{"compound": "monoclinic lithium cuprate", "space_group": "C2/m", "method": "r2SCAN+U", "shortest Li–O bond length [Å]": 1.95, "shortest Cu–O bond length [Å]": 1.97}